DFT results

Formula; Space group; System; Method; Result
MgAuAl; P-62m; -; r2SCAN; "E_above_hull 32 meV per atom; crystal binding energy relative to isolated atoms 3.40 eV per atom; D(E_F) 0.37 per eV per atom; Sommerfeld parameter γ from the bare DOS at E_F 2.64 mJ/(mol K²); density ρ 7.63 g/cc; ΔH_f (incl. SOC) -0.519 eV per atom"
MnCaGeO4; Pnma; -; r²SCAN+U; "heat capacity at constant volume (50 K) 19.6 J/(mol K); heat capacity at constant volume (100 K) 58.8 J/(mol K); heat capacity at constant volume (200 K) 109.9 J/(mol K); heat capacity at constant volume (298 K) 135.1 J/(mol K); heat capacity at constant volume (600 K) 162.4 J/(mol K); heat capacity at constant volume (1000 K) 170.1 J/(mol K)"
RhCu2Se2S; C2/m; -; r2SCAN; "E_above_hull 107 meV per atom; crystal binding energy relative to isolated atoms 3.83 eV per atom; D(E_F) 0.51 per eV per atom; Sommerfeld parameter γ from the bare DOS at E_F 7.20 mJ/(mol K²); density ρ 6.35 g/cc"
SrTlPS4; Pnma; -; r²SCAN+rVV10; "vibrational entropy at 50 K 47.6 J/(mol K); vibrational entropy at 100 K 104.3 J/(mol K); vibrational entropy at 200 K 188.3 J/(mol K); vibrational entropy at 298 K 247.1 J/(mol K); vibrational entropy at 600 K 361.2 J/(mol K); vibrational entropy at 1000 K 448.7 J/(mol K)"
ZrNiGeAs; P4/nmm; under +2.25% shear between [110] and [001]; PBEsol+DMFT; electronic specific-heat coefficient γ 7.612 mJ/(mol K²)
MgGa2SiN4; I-42m; -; r2SCAN; "vibrational entropy at 50 K 3.2 J/(mol K); vibrational entropy at 100 K 18.4 J/(mol K); vibrational entropy at 200 K 62.4 J/(mol K); vibrational entropy at 298 K 106.4 J/(mol K); vibrational entropy at 600 K 215.2 J/(mol K); vibrational entropy at 1000 K 309.6 J/(mol K)"
Ga9Ir2Ba; P6/mmm; -; r2SCAN; "E_above_hull 13 meV per atom; crystal binding energy relative to isolated atoms 3.95 eV per atom; D(E_F) 0.15 per eV per atom; Sommerfeld parameter γ from the bare DOS at E_F 4.2 mJ/(mol K²); density ρ 8.28 g/cc; ΔH_f (incl. SOC) -0.459 eV per atom"
Ru2LaGe2; I4/mmm; -; PBEsol+DMFT; electronic specific-heat coefficient γ 5.465 mJ/(mol K²)